{"formula": "Pb2(BO3)Br", "sg": "P321", "xc": "r²SCAN+rVV10", "density [g/cm³]": 6.46, "energy above competing phases [meV/atom]": -4, "cohesive energy [eV/atom]": 5.01}
{"formula": "rutile HfO2", "sg": "P42/mnm", "case": "no spin", "xc": "DFT-PBE", "density [g/cm³]": 9.06, "cohesive energy [eV/atom]": 7.65, "experiment": "HfO2 (phase not stated): density = 10.2 g/cm³, cohesive energy = 7.815 eV per atom (heats of formation)"}